Task: estimate the DFT-r2SCAN result for Li2HfN2 (P-3m1).
Answer: DOS effective mass m_d* of the conduction band 2.8 m_e, effective density of states in the conduction band at 300 K 1.2e+20 cm^-3, CB1–CB2 separation 2.62 eV, valence-band hole effective mass 0.59 m_e, density of states effective mass of holes 1.4 m_e and valence band effective density of states N_v at 300 K 4.1e+19 cm^-3

Q: What does r2SCAN+rVV10 give for GeOF2 (C2/m)?
A: The DOS effective mass m_d* of the conduction band is 0.54 m_e, the effective density of states in the conduction band at 300 K is 1e+19 cm^-3, the CB1–CB2 separation is 1.37 eV, the valence-band hole effective mass is 7.9 m_e, the density of states effective mass of holes is 14 m_e and the valence band effective density of states N_v at 300 K is 1.3e+21 cm^-3.